MACE-MPA-0 (machine-learned potential) gives CsCl-type HgMn (Pm-3m) a unit-cell volume (Z = 1) of 36.57 Å³.

PBE+D3 predicts that Tl2Hg3Te4 (C2/c, no. 15) has a unit cell volume of 1142 Å³ and a number of formula units Z of 4.